compound & case & method & remark & binding energy (positive if they attract) (Hf_Si(-1) + S_O(0) + e⁻ → Hf_Si–S_O(-2)) [eV] \\
\hline
α-quartz SiO2 & sulfur at the oxygen position adjacent to hafnium at the silicon position & hybrid DFT (HSE06) & some electrons of Hf_Si–S_O(-2) may be the host's own; the host may rearrange around Hf_Si–S_O(-2) & 1.53 \\